Q: What does DFT (PBEsol) give for V2TiO5 (Cmcm)?
A: The cell volume V is 352.1 Å³ and the number of atoms in the cell is 32.